[DFT-r2SCAN] tetragonal Cu₃MnSe₄ [I4̄2m]: unit cell volume = 336.6 Å³, number of atoms in the cell = 16